First-principles data

crystal; space group; system; method; remark; result
Bi2Se2S; Pnma, no. 62; vacancy on the S sublattice (VS); r2SCAN+rVV10 with HSE06 band edges; -; "zero-phonon energy for hole capture at a centre of charge 0 1.03 eV; relaxation energy for hole capture in charge state 0 0.44 eV; avg. phonon energy (h⁺ capture at q = 0) 9 meV; lower limit on the Huang–Rhys factor for hole capture by a center of charge 0 47.1; classical barrier ΔE_b for non-radiative hole capture in the 0 charge state 0.20 eV; photoluminescence peak energy for radiative recombination of a valence-band hole with the defect in charge state 0 0.59 eV"
Y2TiMoO8; I-4; electrons; r2SCAN + spin-orbit coupling; -; "largest ratio of power factor to scattering time at 300 K 10 ×10¹⁰ W/(m K² s); largest ratio of power factor to scattering time at 600 K 14 ×10¹⁰ W/(m K² s); largest ratio of power factor to scattering time at 900 K 14 ×10¹⁰ W/(m K² s)"
Gd-Ir compound Gd3Ir; Pnma, no. 62; -; r²SCAN; -; DOS at E_F 0.75 per eV per atom
C12H9Cl4NO; P-1; -; r2SCAN+rVV10; -; average electron effective mass 41.00 m_0
RbPdU2S4 (rubidium palladium uranium sulfide); Cmcm, no. 63; -; r²SCAN; -; "μ_0M_s 0.30 T; Fermi-level spin polarization 100 %"
TiWB2 (titanium tungsten boride); Amm2, no. 38; (110) facet, 4.4 Å thin film; GGA-PBEsol; -; E_surf 3.55 J/m2
amorphous Al–Y–Hf–O (16 at.% Al, 12.6 at.% Y, 9.5 at.% Hf and 61.9 at.% O); -; -; r2SCAN+rVV10; a learned potential made the glass; "ion-clamped dielectric constant 3.63; total static dielectric constant 15.0"
TiNb5C4 (titanium niobium carbide); C2/m, no. 12; (001) facet, terminated by a half layer of Nb, with Nb and C beneath; r²SCAN; -; E_surf 2.76 J/m2
platinum diselenide (PtSe2); R-3m, no. 166; -; r2SCAN+rVV10; -; "wavenumber shift per unit pressure of the highest-lying mode 2.0 cm-1/GPa; −∂ln ν/∂ln V for the topmost phonon mode 0.23; lowest mode Grüneisen parameter γ_i, excluding modes below 50 cm-1 0.07; bulk modulus 28 GPa"
HgThV2O8 (mercury thorium vanadium oxide); I-4m2, no. 119; -; r2SCAN shifted to the HSE06 gap; -; "direct absorption edge (α = 1 μm⁻¹) 4.21 eV; calculated onset–gap separation (E_onset − E_gap) 0.09 eV; direct absorption edge (α = 10 μm⁻¹) 4.72 eV; direct-transition absorption coefficient α(589 nm) 0.00 per μm; η_max of an ideal 0.5 μm thick solar cell (direct transitions only) 0.0 %"
LaMnC; P-1; -; r²SCAN; -; "slope of ln(magnetic moment) vs. ln(volume) 2.10; bulk modulus 87.0 GPa"
Ti5Fe4Au; P4/mmm; -; r²SCAN; -; "elastic constant C33 279.1 GPa; elastic constant C44 80.84 GPa; Poisson's ratio from the Hill-averaged bulk and shear moduli 0.306; polycrystalline P-wave velocity 6.096 km s⁻¹; speed of sound (shear waves, polycrystal) 3.224 km s⁻¹; Debye temperature Θ_D from the average sound velocity 450.4 K"
Li4MnSi2S7; Cc, no. 9; -; r²SCAN; -; "m_h* at 22° from [101] 8.7 m_0; m_h* at 6° from [10−1] 15 m_0; hole effective mass along b 38 m_0"
calcium titanium sulfide (CaTiS3); Pnma, no. 62; -; r2SCAN + spin-orbit coupling; The undoped crystal's own electrons and holes change the coefficient by 10 μV/K or more up to 10¹⁸ per cm³ at 600 K and up to 10¹⁹ at 900 K, and the second set's often at heavier doping and lower temperature too. Those values, of which some even have their sign reversed, hang on the gap, and on giving electrons and holes the same relaxation time. r2SCAN usually makes a gap too narrow. HSE06 gives these bands a gap of 1.00 eV; "ratio of a-axis electrical conductivity to relaxation time at 300 K without doping 6.9e-05 ×10¹⁸ per Ω m s; ratio of a-axis electrical conductivity to relaxation time at 600 K without doping 0.040 ×10¹⁸ per Ω m s; ratio of a-axis electrical conductivity to relaxation time at 900 K without doping 0.46 ×10¹⁸ per Ω m s; undoped electrical conductivity over relaxation time along the b axis at 300 K 0.00012 ×10¹⁸ per Ω m s; undoped electrical conductivity over relaxation time along the b axis at 600 K 0.057 ×10¹⁸ per Ω m s; undoped electrical conductivity over relaxation time along the b axis at 900 K 0.56 ×10¹⁸ per Ω m s"
ordered Cd0.25Zn0.75Se; P-43m, no. 215; S in an interstitial position (S_{i}); r²SCAN; -; "binding energy of a single interstitial S atom -1.62 eV; effective volume of one added sulfur atom 21.4 Å^3; total magnetic moment of the cell with one extra S atom relative to the pristine cell 0.00 Bohr magnetons"
Y2Hf2O5Se2; I4/mmm, no. 139; Zr dopant on an Y site (ZrY); r2SCAN with HSE06 band edges; -; "zero-phonon energy for hole capture at a centre of charge 0 2.19 eV; relaxation energy for hole capture in charge state 0 0.73 eV; avg. phonon energy (h⁺ capture at q = 0) 31 meV; lower limit on the Huang–Rhys factor for hole capture by a center of charge 0 23.6; photoluminescence peak energy for radiative recombination of a valence-band hole with the defect in charge state 0 1.45 eV"
Y-Ag-Zn compound YAg2Zn10; Fmmm, no. 69; -; r²SCAN; -; "mean Bader basin volume V_Bader of Y 16.5 Å^3; mean Bader basin volume V_Bader of Ag 18.1 Å^3; mean Bader basin volume V_Bader of Zn 15.5 Å^3"
Sr2PtAuN (strontium platinum gold nitride); P4/mmm, no. 123; -; r²SCAN; -; "hyperbolic bandwidth 0.42 eV; avg. Im ε_inter for λ from 800 to 2500 nm 14"
CuAmOS; P4/nmm; -; r²SCAN; -; "n(O 2p) per atom summed over filled states 4.7; barycentre of the filled part of the O 2p band referenced to the Fermi energy -4.09 eV; n(S 3p) per atom summed over filled states 4.8; barycentre of the filled part of the S 3p band referenced to the Fermi energy -4.17 eV"
ordered Hg0.5Cd0.5S; Pna2_1, no. 33; vacancy on the Hg sublattice (VHg); r2SCAN+rVV10 with HSE06 band edges; further charges may be stable; "(2+/0) defect level above the top of the valence band 0.62 eV; (2+/0) defect level below the bottom of the conduction band 0.71 eV; (0/2−) defect level above the top of the valence band 0.64 eV; (0/2−) defect level below the bottom of the conduction band 0.68 eV"
SrSnF6 (strontium tin fluoride); Fm-3m, no. 225; -; r²SCAN; -; formation energy -3.32 eV per atom
Pd3Au3In2; Pmmm; -1% uniaxial strain along [001]; r²SCAN; -; V/N 17.1 Å^3/atom
InGaN2; I-42d; -; r²SCAN; -; "percent change in lattice parameter a per 1% change in volume 0.32; Δc/c (%) per 1% ΔV/V 0.36"
CZTS (Cu2ZnSnS4); I-42m, no. 121; -; r2SCAN + spin-orbit coupling; The undoped crystal's own electrons and holes change the coefficient by 10 μV/K or more up to 10¹⁹ per cm³ at 600 K and up to 10²⁰ at 900 K, and the second set's often at heavier doping and lower temperature too. Those values, of which some even have their sign reversed, hang on the gap, and on giving electrons and holes the same relaxation time. r2SCAN usually makes a gap too narrow. HSE06 gives these bands a gap of 1.16 eV; "thermoelectric power of the undoped crystal at 300 K -388 μV/K; thermoelectric power of the undoped crystal at 600 K -176 μV/K; thermoelectric power of the undoped crystal at 900 K -114 μV/K"
CaZnSnF6 (calcium zinc tin fluoride); P312, no. 149; -; r2SCAN + spin-orbit coupling; -; SOC-corrected r2SCAN band gap 3.91 eV
CsDyVBr6; P312; -; r2SCAN+U+rVV10; -; average electron effective mass 7.70 m_0
MgBeZn2Te4; Pm; -; HSE; -; V/N 28.3 Å^3/atom
Ti-Au compound TiAu2; I4/mmm, no. 139; Ta dopant on a Ti site (TaTi), 1-in-9 replacement; GGA-PBEsol; -; substitutional energy 1.32 eV
lanthanum oxytelluride (La2O2Te); I4/mmm, no. 139; -; r²SCAN; -; "dE_g/dP 21.6 meV/GPa; calculated V(dE_g/dV) -1.54 eV; calculated volume deformation potential of the minimum direct band gap -0.51 eV; bulk modulus 71.1 GPa"
hafnium tungstate (HfW2O8); P2/c, no. 13; -; the study of doping limits (r2SCAN, against HSE06's band edges); -; p-type doping limit relative to the valence band maximum 2.30 eV
ZnMnF4 (zinc manganese fluoride); C2/c, no. 15; -; r2SCAN+U; -; "m_h* at 24° from [101] 2.3 m_0; hole effective mass along b 11 m_0; m_h* at 19° from [10−1] 47 m_0"
BaPtCm2O5; P4/mbm, no. 127; -; r²SCAN; -; "nearest-neighbour Pt–O distance 2.01 Å; nearest-neighbour distance d(Cm–O) 2.29 Å; nearest-neighbour Ba–O distance 2.97 Å"